Computed values

Calculations on TcMoP$_{2}$ (P-6m2, no. 187) with phonons alone in r²SCAN, at 300 K yield a r2SCAN electron mean free path at 300 K of 7.3 nm. With phonons alone in r²SCAN, at 300 K, we obtain for W-phase Zn$_{2}$MgY a r2SCAN electron mean free path at 300 K of 12.2 nm. Calculations on NbCaB$_{4}$ (P6/mmm, no. 191) with phonons alone in r²SCAN, at 300 K yield a r2SCAN electron mean free path at 300 K of 4.8 nm. Calculations on Zn$_{5}$Ni$_{3}$ (P4/mmm, no. 123) with phonons alone in r²SCAN, at 300 K yield a r2SCAN electron mean free path at 300 K of 15.4 nm. With phonons alone in r²SCAN, at 300 K, we obtain for ThLuB$_{4}$ (P6/mmm, no. 191) a r2SCAN electron mean free path at 300 K of 12.4 nm. With phonons alone in r²SCAN, at 300 K, we obtain for ThLaB$_{2}$N$_{2}$ (Amm2, no. 38) a r2SCAN electron mean free path at 300 K of 13.6 nm. With phonons alone in r²SCAN, at 300 K, we obtain for PdLi$_{2}$ (P-3m1, no. 164) a r2SCAN electron mean free path at 300 K of 23.4 nm. With phonons alone in r²SCAN, at 300 K, we obtain for NaCa4 (P63/mmc) a r2SCAN electron mean free path at 300 K of 20.8 nm. With phonons alone in r²SCAN, at 300 K, we obtain for CuLi$_{2}$P$_{2}$ (I-4m2, no. 119) a r2SCAN electron mean free path at 300 K of 14.8 nm. With phonons alone in r²SCAN, at 300 K, we obtain for Sn$_{2}$Al$_{2}$Ra$_{3}$ (Immm, no. 71) a r2SCAN electron mean free path at 300 K of 6.3 nm. Calculations on LaRu2GeSi (I4mm) with phonons alone in r²SCAN, at 300 K yield a r2SCAN electron mean free path at 300 K of 9.8 nm. With phonons alone in r²SCAN, at 300 K, we obtain for Be$_{5}$Lu (P6/mmm, no. 191) a r2SCAN electron mean free path at 300 K of 12.2 nm.